Crystal  Space group  Theory  Resistivity times mean free path along worst axis [×10⁻¹⁶ Ω m²]  Spin polarisation of current [%]
Ni$_3$Cu  C2/m, no. 12  r²SCAN  8.99  50
Ca$_2$NiCoN$_2$  P4$_2$/mnm, no. 136  r²SCAN  601  100